{"formula": "Mn-Co-Ga compound MnCo₅Ga₂", "sg": "No. 123", "xc": "r²SCAN", "magnetic moment [μB/formula unit]": 10.21}
{"formula": "Rb₂PaI₅F", "sg": "No. 107", "xc": "r²SCAN+rVV10", "magnetic moment per formula unit [μB]": 0.00}
{"formula": "barium iron oxide (Ba₂Fe₂O₅)", "sg": "No. 63", "xc": "r²SCAN+U", "total spin moment [μB/formula unit]": 0.00}
{"formula": "niobium oxide (Nb₉O₁₄)", "sg": "No. 99", "xc": "r²SCAN", "magnetic moment per formula unit [μB]": 0.00}
{"formula": "Fe-Au compound FeAu₇", "sg": "No. 139", "xc": "PBEsol", "total magnetic moment [μB per formula unit]": 0.00}
{"formula": "BaCu₄TiO(PO₄)₄", "sg": "No. 90", "xc": "r²SCAN+U", "net moment per formula unit [μB]": 0.00}
{"formula": "strontium zinc gallium sulfide (SrZnGa₂S₅)", "sg": "No. 29", "xc": "r²SCAN", "total magnetic moment [μB per formula unit]": 0.00}
{"formula": "Na2VGe3O9", "sg": "P63/m", "xc": "r²SCAN", "magnetic moment [μB/formula unit]": 0.00}